SrPd3CuB [P6/mmm] / r2SCAN / field gradient Vzz (Pd): -9.95 ×10²¹ V/m² / field gradient's asymmetry (Pd): 0.64 / quadrupole coupling size (Pd): 159 MHz / highest NQR line (Pd): 44.6 MHz / field gradient Vzz (Cu): -5.35 ×10²¹ V/m² / field gradient's asymmetry (Cu): 0.00
K3Hg(NO2)4(NO3) [Pnma] / r2SCAN shifted to the HSE06 gap / refractive index at long wavelengths: 1.68 / electronic permittivity: 2.82 / refractive index at 589 nm: 1.72 / birefringence at long wavelengths: 0.073 / birefringence at 589 nm: 0.076 / Abbe number: 23
Hf1 O5 Sr1 V1(100) surface [C2/c], outermost layer O, subsurface O and SrHfVO / r2SCAN+U / outer atoms move out from slab middle (O): -0.10 Å
BaV2O6·H2O [P2_12_12_1] / PBE0 / isotropic shear modulus: 16.6 GPa / isotropic Young's modulus: 41.7 GPa / isotropic Poisson's ratio: 0.258 / elastic constant C11: 58.6 GPa / elastic constant C12: 24.2 GPa / elastic constant C13: 19.0 GPa
In1 Sn6 Te8(0001) surface [R-3] / r2SCAN / adsorption energy of whole H2O in r2SCAN: -0.28 eV
Ir1 O4 Y1 [P2_1/c] / r2SCAN / formation energy: -2.1 eV per atom
Pt5 Rh1 Zn6 [P2/m] / r2SCAN / electrons per atom (filled shells, Rh 4d): 8.8 / band centre from the Fermi level (filled shells, Rh 4d): -2.01 eV / electrons per atom (filled shells, Pt 5d): 9.3 / band centre from the Fermi level (filled shells, Pt 5d): -3.34 eV / electrons per atom (filled shells, Zn 3d): 10 / band centre from the Fermi level (filled shells, Zn 3d): -7.28 eV
Cs2 I6 In1 Rb3 [C2/m] / r2SCAN+rVV10 / energy above hull: 36 meV/atom / cohesive energy: 2.79 eV/atom / density: 3.88 g/cm³ / formation energy with spin-orbit coupling: -1.493 eV/atom
ZrMoP [P-62m], (0001) surface, ending in Mo3P2 over Zr3P and, on the other side, ending in Zr3P over Mo3P2 / r2SCAN / mean surface energy: 2.68 J/m² / mean tensile surface stress averaged over directions: 2.7 N/m
Ba2 Mn1 N3 [Cmce] / r2SCAN / energy above hull: 0.0 meV/atom / cohesive energy: 4.46 eV/atom / density: 5.78 g/cm³
As4 Hf1 Ni3 Pd1 Zr2 [Pm] / HSE06+SOC / undoped Seebeck coefficient (third, 300 K): -3 μV/K / undoped Seebeck coefficient (third, 600 K): -12 μV/K / undoped Seebeck coefficient (third, 900 K): -26 μV/K
Hf1 S10 Zr4 [C2/m] / evGW0@PBEsol / calculated band gap: 1.9 eV
Al2 Bi1 In1 S6 [C2/c] / r2SCAN / electron Frohlich coupling: 1.70 / electron polaron binding: 57 meV / electron polaron mass: 1.1 m_e / hole Frohlich coupling: 2.06 / hole polaron binding: 69 meV / hole polaron mass: 1.8 m_e
La1 Rh2 Zn4 [P4_2/mnm] / r2SCAN / interband ε2 (0.5 eV): 32 / interband ε2 (0.75 eV): 39 / interband ε2 (1 eV): 44 / interband ε2 (1.25 eV): 36 / interband ε2 (1.5 eV): 27 / interband ε2 (2 eV): 21
Co1 In2 Mg1 [Imm2] / r2SCAN / volume: 20 Å³ per atom
Ba2PtP2 [C2/m] / r2SCAN+rVV10 / calculated band gap with spin-orbit coupling: 0.00 eV
I2 La1 Np1 O2 [P4mm] / r2SCAN+rVV10 / volume: 26 Å³ per atom
As3 B5 In1 P3 [Cm], [100]–[010] shear strain: +1.5% / BEEF-vdW / calculated band gap: 0.0 eV
8H hexagonal perovskite LiBa4Ta3O12 / revPBE+D3 / static dielectric constant: 40; vs experiment: LiBa4Ta3O12 (8H): static permittivity 28 (polycrystal, 298 K)
Nb3Fe8Cu [R3m] / r2SCAN / formation energy: 0.0 eV per atom
Cd1 Hg2 S5 Se1 Zn3 [Cm], +3.6% (001) biaxial strain / PBEsol / volume: 23 Å³ per atom
Al2 O7 Si2 [C2/c], temp. 300 K / r2SCAN / frequency below which heat is carried (50%): 83 cm-1 / frequency below which heat is carried (90%): 256 cm-1
R-3 Pd20Te7(01-12) contact on P-4m2 HgCdTe2(100) [zincblende (110)] / r2SCAN+rVV10 with HSE06 band edges (remark: this method failed a lab check: a barrier's change between two metals on one substrate) / electron barrier: 0.0122 eV / hole barrier: 0.420 eV
Au2 K1 Rb1 [P4/mmm] / PBEsol / volume: 31 Å³ per atom